Simulation summary

At the r²SCAN+SOC level, a (11-20) slab of Hf2InC (hafnium indium carbide) (space group No. 160) (8.2 Å film) shows a density of electronic states g(E) within roughly 0.2 eV on either side of the Fermi level of 0.610 states/eV per atom.
At the r²SCAN+rVV10 level, cesium rubidium neptunium bromide (Cs2RbNpBr6) (space group No. 14) shows an E_hull of 28 meV/atom, a cohesive energy of the solid of 3.63 eV per atom, a crystal density of 4.26 g cm⁻³ and a formation energy E_f calculated with spin–orbit coupling (SOC) of -1.984 eV per atom.
At the PET-OMat-S (machine-learned potential) level, Co3N (tricobalt nitride) (space group No. 187) shows a lowest q = 0 optical phonon frequency ν_opt (minus sign if imaginary) of 127.2 cm⁻¹.
At the r²SCAN+rVV10 shifted to the HSE06 gap level, rubidium cerium scandium telluride (Rb3Ce2ScTe6) (space group No. 12) shows a theoretical E_onset − Eg of 0.58 eV, a direct optical absorption onset E_onset at 10 μm⁻¹ of 3.85 eV, an absorption coefficient at 589 nm from direct transitions of 0.00 per μm and an ideal solar cell efficiency η (thickness L = 0.5 μm, direct absorption) of 3.8 %.
At the PBEsol+DMFT level, NbRh2Al3 intermetallic (space group No. 123) (-2% biaxial strain in the (001) plane) shows a largest persistent d-electron local moment in the paramagnet of 0.097 μ_B, a max. d-shell μ_inst of 1.711 μ_B and a mass enhancement m*/m of 1.093.
At the DFT-r2SCAN level, Rh5SnB2 (space group Immm) shows a L* of 79, a CIELAB a* of 1, a CIE b* of 5 and a chroma (C*ab) of 5.
At the r²SCAN+rVV10 shifted to the HSE06 gap level, lithium bromide (LiBr3) (space group No. 166) shows a theoretical E_onset − Eg of 0.40 eV, a direct optical absorption onset E_onset at 10 μm⁻¹ of 3.18 eV, an absorption coefficient at 589 nm from direct transitions of 0.00 per μm and an ideal solar cell efficiency η (thickness L = 0.5 μm, direct absorption) of 9.7 %.
At the DFT-r2SCAN level, MgFeGa4 intermetallic (space group No. 51) shows an average Mg Bader charge of 1.57 e, an average Fe Bader charge of -0.49 e and an average Ga Bader charge of -0.27 e.
At the DFT-r2SCAN level, Ba2Au3GaAl4 intermetallic (space group No. 115) shows a B0 of 70 GPa.
According to r²SCAN+rVV10 with HSE06 band edges, 1L-BiOCl contacted by Cu(110) (remark: this method failed a lab check: a barrier's change between two contacts, against spectra) has a p-SBH of 3.95 eV.
According to DFT-r2SCAN, BaNiRhZn intermetallic (space group No. 160) has an EFG Vzz (Ba) of -13.1 ×10²¹ V/m², an EFG asymmetry (Ba) of 0.00, a magnitude of CQ(Ba) of 74.5 MHz, a highest-frequency Ba NQR line of 37.3 MHz, an EFG Vzz (Ni) of 0.04 ×10²¹ V/m² and an EFG Vzz (Rh) of 5.32 ×10²¹ V/m².
According to r²SCAN+U, DyCrTeO6 (space group No. 163) has a number of electrons in occupied 5d states per Dy atom of 1.1, a mean energy of the filled dysprosium 5d states measured from the valence band edge of -3.86 eV, a number of electrons in occupied 3d states per Cr atom of 4.1, a mean energy of the filled chromium 3d states measured from the valence band edge of -1.95 eV, a number of electrons in occupied 5s states per Te atom of 0.7 and a mean energy of the filled tellurium 5s states measured from the valence band edge of -9.95 eV.
According to DFT-r2SCAN, yttrium cobalt boride (YCo3B2) (space group No. 191) has a crystal density of 7.42 g cm⁻³, an E_hull (compound itself excluded from the hull) of 34 meV/atom, a cohesive energy of the solid of 5.52 eV per atom and a Fermi-level density of states of 0.32 per eV per atom.
According to TM, TlPS2Se2 (space group No. 5) has a hole effective mass mh* harmonically averaged over directions of 0.576 m_0.
At the DFT-r2SCAN level, Ba2AgAl3Sn4 intermetallic (space group No. 115) shows a spectral reflectance R(λ) at 450 nm of 58 %, a spectral reflectance R(λ) at 550 nm of 56 %, a spectral reflectance R(λ) at 633 nm of 55 % and a spectral reflectance R(λ) at 650 nm of 55 %.
At the DFT (LDA) level, tantalum niobium molybdenum phosphide (Ta2NbMoP4) (space group No. 156) shows a formation energy of -0.97 eV per atom.
According to DFT-r2SCAN, Pd5AgZn4 (space group P4/mmm) has a 11 component of the elastic stiffness tensor in Voigt notation of 223 GPa, a 12 component of the elastic stiffness tensor in Voigt notation of 103 GPa, a 13 component of the elastic stiffness tensor in Voigt notation of 141 GPa, a 33 component of the elastic stiffness tensor in Voigt notation of 177 GPa, a 44 component of the elastic stiffness tensor in Voigt notation of 82.3 GPa and a 66 component of the elastic stiffness tensor in Voigt notation of 58.3 GPa.
At the DFT-r2SCAN level, Ta2SiH (space group No. 140) shows a L* of 76, a CIELAB a* of -1, a CIE b* of 0.00 and a chroma (C*ab) of 1.
At the DFT-r2SCAN level, platinum vanadium sulfide (PtVS2) (space group No. 166) shows a Drude plasma frequency of 3.82 eV, a √⟨v_F²⟩ of 5.23 ×10⁵ m/s, a λ × ρ0 of 19.7 ×10⁻¹⁶ Ω m², an ωp,min of 2.28 eV, a largest principal value of ωp of 4.39 eV and a ρλ product along the best axis of 15.9 ×10⁻¹⁶ Ω m².
At the DFT-r2SCAN level, La2CuAu4Ga3 (space group P-4m2) shows a B0 of 102 GPa.
According to DFT-r2SCAN, Ba2RuPtGa6 intermetallic (space group No. 166) has an EFG Vzz (Ga) of -12.1 ×10²¹ V/m², an EFG asymmetry (Ga) of 0.31, a magnitude of CQ(Ga) of 50.1 MHz and a highest-frequency Ga NQR line of 25.4 MHz.
At the DFT-r2SCAN level, Sc6MgNi5 intermetallic (space group No. 65) shows an unscreened free-carrier plasma energy ħω_p of 4.54 eV, a minimum unscreened ħω_p over polarizations of 4.37 eV, a lowest-energy plasmon of 13.39 eV, a solar absorptance at zero transmittance of 43 %, a visible light transmittance of a 10 nm film of 43 % and a width of the hyperbolic region of 0.00 eV.
According to DFT (LDA), lanthanum silver zinc antimonide (LaAgZnSb2) (space group No. 156) has a volume of 25.4 Å^3/atom.
According to r²SCAN+rVV10, Nb4OTe9I4 (space group No. 15) has an E_hull of 11 meV/atom, a cohesive energy of the solid of 3.90 eV per atom, a crystal density of 5.78 g cm⁻³ and a formation energy E_f calculated with spin–orbit coupling (SOC) of -0.655 eV per atom.